{"formula": "3R-MoTe2", "sg": "R3m", "xc": "optB88-vdW", "cell volume (hexagonal axes, 9 atoms) [Å³]": 245.6, "volume per atom [Å³]": 27.29}
{"formula": "thortveitite-type yttrium disilicate", "xc": "DFT (PBE)", "cell volume [Å³]": 293.1, "number of formula units Z": 2, "volume per atom [Å³]": 13.32}
{"formula": "rock-salt yttrium monoselenide", "sg": "Fm3̄m", "xc": "DFT (r2SCAN)", "cell volume (8 atoms) [Å³]": 191.0, "volume per atom [Å³]": 23.87}
{"formula": "CrV2CN2", "sg": "Fmmm", "xc": "DFT (PBEsol)", "cell volume (Z = 4) [Å³]": 204.1}
{"formula": "Tb₃Cr₃Te₄", "sg": "Pm", "xc": "DFT (r2SCAN)", "cell volume [Å³]": 290.3, "number of formula units Z": 1}
{"formula": "HoAgS₂", "sg": "R3̄m", "xc": "r2SCAN+rVV10", "cell volume (hexagonal axes) [Å³]": 250.4, "number of atoms in the cell": 12, "volume per atom [Å³]": 20.87}
{"formula": "BaV₂O₄", "sg": "P2₁/m", "xc": "DFT (r2SCAN)", "cell volume (Z = 2) [Å³]": 191.0, "volume per atom [Å³]": 13.64}
{"formula": "Cd₄SSe₃", "sg": "Cm", "xc": "hybrid DFT (HSE06)", "cell volume (16 atoms) [Å³]": 449.5, "volume per atom [Å³]": 28.09}
{"formula": "FeTcI6", "sg": "Pm", "xc": "r2SCAN+rVV10", "cell volume (Z = 2) [Å³]": 585.4, "volume per atom [Å³]": 36.59}
{"formula": "ScAlN₂", "sg": "Cm", "xc": "SevenNet-0 (machine-learned potential)", "cell volume [Å³]": 243.9, "number of formula units Z": 6, "volume per atom [Å³]": 10.16}
{"formula": "Cs₂KRuH₆", "sg": "Fm3̄m", "xc": "DFT (PBEsol)", "cell volume (40 atoms) [Å³]": 681.8, "volume per atom [Å³]": 17.05}
{"formula": "Nb₁₂SeS₃", "sg": "Fm3̄", "xc": "DFT (PBEsol)", "cell volume [Å³]": 1013, "number of formula units Z": 4}
{"formula": "C4H15B11Br6Si", "sg": "P-1", "xc": "r2SCAN+D3(BJ)", "remark": "doubtful: the cell isn't fully relaxed", "cell volume (Z = 2) [Å³]": 982.2}
{"formula": "Nb₂Ru", "sg": "Fmmm", "xc": "hybrid DFT (HSE06)", "cell volume [Å³]": 195.9, "number of atoms in the cell": 12, "volume per atom [Å³]": 16.33}
{"formula": "Fe2CoRh", "sg": "P4/mmm", "xc": "DFT (r2SCAN)", "cell volume (Z = 1) [Å³]": 49.68}
{"formula": "Cs₂TiBr₆ (cesium titanium bromide)", "sg": "Fm3̄m", "xc": "DFT (PBEsol)", "cell volume [Å³]": 1197, "number of atoms in the cell": 36}
{"formula": "W₃GaN", "sg": "Pm3̄m", "xc": "DFT (PBEsol)", "cell volume (5 atoms) [Å³]": 67.95, "volume per atom [Å³]": 13.59}
{"formula": "Ti₃Ag", "sg": "P6₃/mmc", "xc": "EAM (force field)", "cell volume [Å³]": 143.7, "number of atoms in the cell": 8}
{"formula": "SrCuBi", "sg": "P6̄m2", "xc": "WC", "cell volume (Z = 1) [Å³]": 82.07}
{"formula": "Cr₂WMoN₄", "sg": "Cm", "xc": "LAK", "remark": "doubtful: this method may have relaxed the cell to another structure than the given one", "cell volume [Å³]": 151.9, "number of formula units Z": 2, "volume per atom [Å³]": 9.492}
{"formula": "Y₂GeMoO₈", "sg": "I4̄", "xc": "DFT (r2SCAN)", "cell volume (24 atoms) [Å³]": 286.3}
{"formula": "LaY₂O₃Br₃", "sg": "C2/m", "xc": "DFT (r2SCAN)", "cell volume (Z = 4) [Å³]": 820.8}
{"formula": "Mg3ZnO4", "sg": "R-3m", "xc": "WC", "cell volume (hexagonal axes, 24 atoms) [Å³]": 229.3, "volume per atom [Å³]": 9.554}
{"formula": "CsPbBr₃ (cesium lead bromide)", "sg": "I4/mcm", "xc": "PET-OMAD-S (machine-learned potential)", "cell volume (20 atoms) [Å³]": 781.7, "volume per atom [Å³]": 39.09}